{"formula": "Ba3SrMo4O16", "sg": "P1", "xc": "DFT (r2SCAN)", "remark": "signs depend on the cell's orientation", "piezoelectric constant e11 [C m⁻²]": 0.00, "piezoelectric constant e12 [C m⁻²]": 0.03, "piezoelectric constant e13 [C m⁻²]": -0.05, "piezoelectric constant e14 [C m⁻²]": -0.04, "piezoelectric constant e15 [C m⁻²]": 0.02, "piezoelectric constant e16 [C m⁻²]": 0.05}
{"formula": "Mg2SeS", "sg": "P-4m2", "xc": "DFT (r2SCAN)", "remark": "signs depend on the cell's orientation", "piezoelectric constant e15 [C m⁻²]": 0.26, "piezoelectric constant e31 [C m⁻²]": 0.26}
{"formula": "Pb3TiO5", "sg": "P21", "xc": "DFT (r2SCAN)", "remark": "signs depend on the cell's orientation", "piezoelectric constant e14 [C m⁻²]": -0.05, "piezoelectric constant e16 [C m⁻²]": -0.14, "piezoelectric constant e21 [C m⁻²]": -0.07, "piezoelectric constant e22 [C m⁻²]": -0.19, "piezoelectric constant e23 [C m⁻²]": -0.01, "piezoelectric constant e25 [C m⁻²]": 0.06}
{"formula": "Ba₂TiOF₆", "sg": "Cc", "xc": "DFT (r2SCAN)", "remark": "signs depend on the cell's orientation", "piezoelectric constant e11 [C m⁻²]": -0.02, "piezoelectric constant e12 [C m⁻²]": 0.00, "piezoelectric constant e13 [C m⁻²]": -0.42, "piezoelectric constant e15 [C m⁻²]": 0.25, "piezoelectric constant e24 [C m⁻²]": -0.07, "piezoelectric constant e26 [C m⁻²]": 0.02}
{"formula": "YBiO2S", "sg": "P3m1", "xc": "DFT (r2SCAN)", "remark": "signs depend on the cell's orientation", "piezoelectric constant e15 [C m⁻²]": -1.00, "piezoelectric constant e22 [C m⁻²]": 0.29, "piezoelectric constant e31 [C m⁻²]": -0.85, "piezoelectric constant e33 [C m⁻²]": -0.02}
{"formula": "Be₂TeSe", "sg": "I-42d", "xc": "DFT (r2SCAN)", "remark": "signs depend on the cell's orientation", "piezoelectric constant e14 [C m⁻²]": 0.27, "piezoelectric constant e36 [C m⁻²]": 0.26}
{"formula": "CuSeO₃·2H₂O", "sg": "P2₁2₁2₁", "xc": "r2SCAN and HSE06", "remark": "signs depend on the cell's orientation", "piezoelectric constant e14 [C m⁻²]": 0.00, "piezoelectric constant e25 [C m⁻²]": -0.02, "piezoelectric constant e36 [C m⁻²]": -0.24}
{"formula": "wurtzite-stannite Cu₂MnSiS₄", "xc": "r2SCAN and PBEsol+U", "remark": "signs depend on the cell's orientation", "piezoelectric constant e15 [C m⁻²]": -0.05, "piezoelectric constant e24 [C m⁻²]": -0.09, "piezoelectric constant e31 [C m⁻²]": -0.18, "piezoelectric constant e32 [C m⁻²]": -0.14, "piezoelectric constant e33 [C m⁻²]": 0.31}
{"formula": "BaAg₂SiSe₂S₂", "sg": "C2", "xc": "r2SCAN+rVV10 and r2SCAN", "remark": "signs depend on the cell's orientation", "piezoelectric constant e14 [C m⁻²]": 0.04, "piezoelectric constant e16 [C m⁻²]": -0.21, "piezoelectric constant e21 [C m⁻²]": -0.24, "piezoelectric constant e22 [C m⁻²]": -0.12, "piezoelectric constant e23 [C m⁻²]": -0.14, "piezoelectric constant e25 [C m⁻²]": 0.02}
{"formula": "GeSbF₅", "sg": "P1", "xc": "r2SCAN+rVV10 and r2SCAN", "remark": "signs depend on the cell's orientation", "piezoelectric constant e11 [C m⁻²]": 0.27, "piezoelectric constant e12 [C m⁻²]": -0.07, "piezoelectric constant e13 [C m⁻²]": -0.09, "piezoelectric constant e14 [C m⁻²]": 0.23, "piezoelectric constant e15 [C m⁻²]": -0.69, "piezoelectric constant e16 [C m⁻²]": -0.32}
{"formula": "15R-ZnS", "xc": "DFT (r2SCAN)", "remark": "signs depend on the cell's orientation", "piezoelectric constant e15 [C m⁻²]": -0.10, "piezoelectric constant e22 [C m⁻²]": 0.02, "piezoelectric constant e31 [C m⁻²]": -0.13, "piezoelectric constant e33 [C m⁻²]": 0.17}
{"formula": "CaZn₃O₄", "sg": "Cm", "xc": "DFT (r2SCAN)", "remark": "signs depend on the cell's orientation", "piezoelectric constant e31 [C m⁻²]": -0.78, "piezoelectric constant e32 [C m⁻²]": 0.25, "piezoelectric constant e33 [C m⁻²]": 0.22, "piezoelectric constant e35 [C m⁻²]": 0.01}
{"formula": "SrAlSi₅O₂N₇", "sg": "P1", "xc": "DFT (r2SCAN)", "remark": "signs depend on the cell's orientation", "piezoelectric constant e11 [C m⁻²]": 1.26, "piezoelectric constant e12 [C m⁻²]": -0.07, "piezoelectric constant e13 [C m⁻²]": 0.40, "piezoelectric constant e14 [C m⁻²]": -0.84, "piezoelectric constant e15 [C m⁻²]": 0.08, "piezoelectric constant e16 [C m⁻²]": -0.15}
{"formula": "MgHg₂CdS₄", "sg": "I-42m", "xc": "r2SCAN+rVV10 and r2SCAN", "remark": "signs depend on the cell's orientation", "piezoelectric constant e14 [C m⁻²]": 0.60, "piezoelectric constant e36 [C m⁻²]": 0.45}
{"formula": "Ag₂SO₄", "sg": "I-42m", "xc": "DFT (r2SCAN)", "remark": "signs depend on the cell's orientation", "piezoelectric constant e14 [C m⁻²]": 0.13, "piezoelectric constant e36 [C m⁻²]": -0.12}
{"formula": "ThNiSn", "sg": "F-43m", "xc": "DFT (r2SCAN)", "remark": "signs depend on the cell's orientation", "piezoelectric constant e14 [C m⁻²]": 0.66}